Calculated properties

| Formula | Symmetry | Functional | Result |
|---|---|---|---|
| monoclinic Sn₂Ge₂SeSTe₂ | No. 6 | rev-vdW-DF2 | volume of the conventional unit cell 216.3 Å³; number of formula units Z 1 |
| trigonal ordered InP$_{0.75}$As$_{0.25}$ | P3m1 | r2SCAN | volume of the conventional unit cell (8 atoms) 211.3 Å³ |
| chalcopyrite CuGaSe$_{2}$ | - | PBEsol | volume of the conventional unit cell 344.4 Å³; number of formula units Z 4 |
| triclinic ordered AsSbS$_{1.5}$Te$_{1.5}$ | P-1 | PET-OMat-S+D3(BJ) (machine-learned potential) | volume of the conventional unit cell 257.9 Å³; number of atoms in the cell 10 |
| orthorhombic AgIn$_{3}$Ga | Cmce | r2SCAN | volume of the conventional unit cell 922.0 Å³; number of atoms in the cell 40; volume per atom 23.05 Å³ |
| orthorhombic ThAl | Cmcm | PET-OMat-S (machine-learned potential) | volume of the conventional unit cell 214.1 Å³; number of formula units Z 4 |
| rhombohedral ordered Sc$_{0.5}$Al$_{0.5}$N | R-3m | r2SCAN | volume of the conventional unit cell (hexagonal axes, 12 atoms) 118.2 Å³ |
| CrSi | P213 | optB88-vdW | volume of the conventional unit cell (8 atoms) 97.52 Å³ |
| orthorhombic Ba$_{3}$Pd$_{2}$Cu | Pnma | r2SCAN+rVV10 | volume of the conventional unit cell (24 atoms) 730.6 Å³ |
| In2GaAlSe6 | Cm | PBE | volume of the conventional unit cell (20 atoms) 506.8 Å³ |
| rhombohedral NaScSeTe | R3m | HSE06 | volume of the conventional unit cell (hexagonal axes) 310.3 Å³; number of atoms in the cell 12 |
| orthorhombic SrRuO$_{3}$ | Cmcm | SevenNet-l3i5 (machine-learned potential) | volume of the conventional unit cell 249.6 Å³; number of formula units Z 4 |
| rhombohedral Hg$_{7}$Se$_{5}$Te$_{2}$ | R3m | PET-OMAD-S+D3(BJ) (machine-learned potential) | volume of the conventional unit cell (hexagonal axes, Z = 3) 1235 Å³ |
| Sc2O | P4/nmm | TM | volume of the conventional unit cell (Z = 2) 91.81 Å³ |
| Hf2InC | R-3m | TM | volume of the conventional unit cell (hexagonal axes, 12 atoms) 206.7 Å³ |
| orthorhombic B$_{6}$NP$_{5}$ | Pmm2 | PET-MAD-S 1.6 (machine-learned potential) | volume of the conventional unit cell 128.3 Å³; number of atoms in the cell 12 |
| orthorhombic TiMoN$_{2}$F$_{4}$ | Amm2 | PET-MAD-S 1.6+D3(BJ) (machine-learned potential) | volume of the conventional unit cell 232.1 Å³; number of formula units Z 2 |
| rhombohedral Zn$_{3}$CrO$_{6}$ | R3 | LDA+U | volume of the conventional unit cell (hexagonal axes) 290.4 Å³; number of atoms in the cell 30 |
| AgNi3Al4 | Cmmm | PBEsol | volume of the conventional unit cell 203.5 Å³; number of atoms in the cell 16 |
| β-FeSi$_{2}$ | - | revPBE+D3 | volume of the conventional unit cell 570.7 Å³; number of formula units Z 16 |
| Ta8N | P42/mnm | HSE06 | volume of the conventional unit cell (18 atoms) 299.1 Å³; volume per atom 16.61 Å³ |
| Cs2SO4 | Pnma | SCAN | volume of the conventional unit cell (28 atoms) 560.3 Å³; volume per atom 20.01 Å³ |
| monoclinic ordered WAl$_{0.5}$In$_{0.5}$Se$_{4}$ | Cm | PBEsol | volume of the conventional unit cell 523.4 Å³; number of atoms in the cell 24; volume per atom 21.81 Å³ |
| Ir15In3Sn4B8 | P-62m | r2SCAN | volume of the conventional unit cell (30 atoms) 439.8 Å³; volume per atom 14.66 Å³ |